First-principles data

Q: What does r2SCAN give for Zr₃Cu₄Sn₄ (space group Immm, #71)?
A: The conventional cell volume is 409.2 Å³ and the number of formula units Z is 2.